crystal	symmetry	functional	result
HfCuKSeS2	Cmcm, #63	r²SCAN shifted to the HSE06 gap	calculated onset above band gap 0.06 eV; onset of direct absorption at 10 per μm 2.85 eV; direct absorption at 589 nm 1.2 per μm; efficiency of an ideal solar cell 0.5 μm thick by direct absorption 25.5 %
NiCo(TeO3)2	C2	r²SCAN+U	nearest neighbours (Te–O) 1.88 Å; nearest neighbours (Co–O) 1.97 Å; nearest neighbours (Ni–O) 2.02 Å
C12H12NO2P	P21, #4	r²SCAN+rVV10	electrons per atom (filled shells, C 2p) 2.9; band centre from the valence band top (filled shells, C 2p) -4.07 eV; electrons per atom (filled shells, H 1s) 0.6; band centre from the valence band top (filled shells, H 1s) -5.36 eV; electrons per atom (filled shells, P 3p) 1.7; band centre from the valence band top (filled shells, P 3p) -5.28 eV
RbBrCl4	P-1, #2	r²SCAN+rVV10	volume 30.9 Å³/atom
BaP4Te2	Pnma	r²SCAN+rVV10 shifted to the HSE06 gap	refractive index at 589 nm (along a) 4.82; refractive index at 589 nm (along b) 3.68; refractive index at 589 nm (along c) 3.74
Zr3ZnS	Cmcm	r2SCAN	plasma frequency 3.04 eV; rms Fermi velocity 2.87 ×10⁵ m/s; resistivity times mean free path 16.4 ×10⁻¹⁶ Ω m²; lowest plasma frequency 2.36 eV; highest plasma frequency 4.06 eV; resistivity times mean free path along best axis 9.65 ×10⁻¹⁶ Ω m²
OsCs2O2F4	I4/mmm, #139	r2SCAN	energy above hull 9 meV/atom; cohesive energy 4.32 eV/atom; density 4.99 g/cm³; formation energy with spin-orbit coupling -2.254 eV/atom
Na4Pu3HfS8	R-3m	HSE06	calculated band gap 0.00 eV
In2Al2Sb3As	P-4m2	SevenNet-l3i5 (machine-learned potential)	energy of formation -0.17 eV/atom
IrMo2Si3	P4/mmm, #123	r2SCAN	lowest optical phonon at the zone centre (negative if imaginary) 45.80 cm⁻¹
Bi2Ni4Zr3Sb2	I-42m, #121	r2SCAN	shear modulus 63.3 GPa; Young's modulus 160 GPa; Poisson ratio 0.26; density 8.53 g/cm³; hydrostatic bulk modulus 111 GPa; universal anisotropy index 0.03
Au4Zr	I4/m, #87	r2SCAN	volume 18.0 Å³/atom